Computed values

1. LaTlInAsSe₄ (P2/m): r²SCAN cell volume V 231.7 Å³, number of atoms in the cell 8
2. CaIrGaSn (Cmc2₁): HSE cell volume V 330.4 Å³, number of formula units Z 4
3. HgBeTe₂ (I-42d): r²SCAN+rVV10 cell volume V (Z = 12) 1337 Å³
4. Bi4Nb2O11 (P-1): r²SCAN cell volume V 495.7 Å³, number of formula units Z 2, volume per atom 14.58 Å³
5. ordered Cd₀.₇₅Zn₀.₂₅S₀.₇₅Te₀.₂₅ (R3m): Stillinger-Weber (force field) cell volume V (hexagonal axes) 615.5 Å³, number of atoms in the cell 24
6. inverse perovskite Ba₃PbO: revTPSS cell volume V (5 atoms) 163.3 Å³, volume per atom 32.67 Å³
7. Cs₃Ru₂Cl₉ (R3m): r²SCAN+U cell volume V (hexagonal axes, 42 atoms) 1214 Å³
8. CaCoC (P4/nmm): GGA-PBEsol cell volume V 90.72 Å³, number of atoms in the cell 6
9. SiSn (P3m1): r²SCAN cell volume V 162.9 Å³, number of formula units Z 3
10. Pt₂Ni₂Ge₃Si (Pm): GGA-PBEsol cell volume V 115.1 Å³, number of formula units Z 1
11. B₃N₂P (P3m1): rev-vdW-DF2 cell volume V 46.88 Å³, number of atoms in the cell 6, volume per atom 7.813 Å³
12. NaCl-type RbH: GGA-PBEsol cell volume V (8 atoms) 208.2 Å³, volume per atom 26.02 Å³
13. NbTi₃CN₃ (P3m1): GGA-PBEsol cell volume V 80.27 Å³, number of atoms in the cell 8, volume per atom 10.03 Å³
14. K₂HgBr₂Cl₂ (C2/m): PET-OMat-S+D3(BJ) (machine-learned potential) cell volume V 438.1 Å³, number of formula units Z 2
15. YIrPO (P4/nmm): r²SCAN cell volume V 124.8 Å³, number of atoms in the cell 8
16. Y₄NiCu₃ (Pmm2): r²SCAN cell volume V 169.0 Å³, number of formula units Z 1, volume per atom 21.13 Å³